{"compound": "ZrCuNaS3", "space_group": "Cmcm, #63", "system": "electrons", "method": "HSE06+SOC", "600 K Seebeck coefficient when doped to 1e+18 carriers per cubic centimeter [uV/K]": -670, "600 K Seebeck coefficient when doped to 1e+19 carriers per cubic centimeter [uV/K]": -472, "600 K Seebeck coefficient when doped to 1e+20 carriers per cubic centimeter [uV/K]": -280, "600 K Seebeck coefficient when doped to 1e+21 carriers per cubic centimeter [uV/K]": -104}
{"compound": "PbCs2O3", "space_group": "Cmcm, #63", "system": "electrons", "method": "r2SCAN+SOC", "600 K Seebeck coefficient when doped to 1e+18 carriers per cubic centimeter [uV/K]": -505, "600 K Seebeck coefficient when doped to 1e+19 carriers per cubic centimeter [uV/K]": -310, "600 K Seebeck coefficient when doped to 1e+20 carriers per cubic centimeter [uV/K]": -135, "600 K Seebeck coefficient when doped to 1e+21 carriers per cubic centimeter [uV/K]": -43}
{"compound": "Al3InTe4", "space_group": "P6_3mc, #186", "system": "holes", "method": "r2SCAN+SOC", "remark": "The undoped crystal's own electrons and holes change the coefficient by 10 μV/K or more up to 10¹⁸ per cm³ at 900 K, and the second set's often at heavier doping and lower temperature too. Those values hang on the gap, and on giving electrons and holes the same relaxation time. r2SCAN usually makes a gap too narrow. HSE06 gives these bands a gap of 1.27 eV", "600 K Seebeck coefficient when doped to 1e+18 carriers per cubic centimeter [uV/K]": 492, "600 K Seebeck coefficient when doped to 1e+19 carriers per cubic centimeter [uV/K]": 294, "600 K Seebeck coefficient when doped to 1e+21 carriers per cubic centimeter [uV/K]": 25}
{"compound": "barium iodate", "space_group": "C2/c, #15", "system": "electrons", "method": "r2SCAN+SOC", "600 K Seebeck coefficient when doped to 1e+18 carriers per cubic centimeter [uV/K]": -689, "600 K Seebeck coefficient when doped to 1e+19 carriers per cubic centimeter [uV/K]": -491, "600 K Seebeck coefficient when doped to 1e+20 carriers per cubic centimeter [uV/K]": -294, "600 K Seebeck coefficient when doped to 1e+21 carriers per cubic centimeter [uV/K]": -106}
{"compound": "HgCu2SiSe2S2", "space_group": "C2, #5", "system": "electrons", "method": "HSE06+SOC", "600 K Seebeck coefficient when doped to 1e+18 carriers per cubic centimeter [uV/K]": -359, "600 K Seebeck coefficient when doped to 1e+19 carriers per cubic centimeter [uV/K]": -178, "600 K Seebeck coefficient when doped to 1e+20 carriers per cubic centimeter [uV/K]": -75}
{"compound": "CuCaAs", "space_group": "P6_3/mmc, #194", "system": "holes", "method": "HSE06+SOC", "600 K Seebeck coefficient when doped to 1e+18 carriers per cubic centimeter [uV/K]": 341, "600 K Seebeck coefficient when doped to 1e+19 carriers per cubic centimeter [uV/K]": 237, "600 K Seebeck coefficient when doped to 1e+20 carriers per cubic centimeter [uV/K]": 106}
{"compound": "half-Heusler magnesium silver antimonide", "system": "electrons", "method": "HSE06+SOC", "600 K Seebeck coefficient when doped to 1e+18 carriers per cubic centimeter [uV/K]": -1, "600 K Seebeck coefficient when doped to 1e+19 carriers per cubic centimeter [uV/K]": -1, "600 K Seebeck coefficient when doped to 1e+20 carriers per cubic centimeter [uV/K]": -3, "600 K Seebeck coefficient when doped to 1e+21 carriers per cubic centimeter [uV/K]": -14}
{"compound": "HfSrSi3O9", "space_group": "P-6c2, #188", "system": "holes", "method": "r2SCAN+SOC", "600 K Seebeck coefficient when doped to 1e+18 carriers per cubic centimeter [uV/K]": 767, "600 K Seebeck coefficient when doped to 1e+19 carriers per cubic centimeter [uV/K]": 569, "600 K Seebeck coefficient when doped to 1e+20 carriers per cubic centimeter [uV/K]": 370, "600 K Seebeck coefficient when doped to 1e+21 carriers per cubic centimeter [uV/K]": 174}
{"compound": "ZnN2H6Se4", "space_group": "P2_1, #4", "system": "holes", "method": "HSE06+SOC", "600 K Seebeck coefficient when doped to 1e+18 carriers per cubic centimeter [uV/K]": 703, "600 K Seebeck coefficient when doped to 1e+19 carriers per cubic centimeter [uV/K]": 505, "600 K Seebeck coefficient when doped to 1e+20 carriers per cubic centimeter [uV/K]": 309, "600 K Seebeck coefficient when doped to 1e+21 carriers per cubic centimeter [uV/K]": 126}
{"compound": "AlIn3F6", "space_group": "Fmmm, #69", "system": "holes", "method": "HSE06+SOC", "600 K Seebeck coefficient when doped to 1e+18 carriers per cubic centimeter [uV/K]": 625, "600 K Seebeck coefficient when doped to 1e+19 carriers per cubic centimeter [uV/K]": 427, "600 K Seebeck coefficient when doped to 1e+20 carriers per cubic centimeter [uV/K]": 232, "600 K Seebeck coefficient when doped to 1e+21 carriers per cubic centimeter [uV/K]": 70}
{"compound": "RbCaH3", "space_group": "Pm-3m", "system": "electrons", "method": "HSE06+SOC", "600 K Seebeck coefficient when doped to 1e+18 carriers per cubic centimeter [uV/K]": -588, "600 K Seebeck coefficient when doped to 1e+19 carriers per cubic centimeter [uV/K]": -391, "600 K Seebeck coefficient when doped to 1e+20 carriers per cubic centimeter [uV/K]": -201, "600 K Seebeck coefficient when doped to 1e+21 carriers per cubic centimeter [uV/K]": -64}
{"compound": "HfGeTe", "space_group": "P4/nmm", "system": "electrons", "method": "HSE06+SOC", "600 K Seebeck coefficient when doped to 1e+21 carriers per cubic centimeter [uV/K]": 2}